Simulation summary

At the r²SCAN+rVV10 level, BiSnZr [P4/nmm, tetragonal] shows a real part of the dielectric function at 633 nm of 14 and an ε″(633 nm) of 21.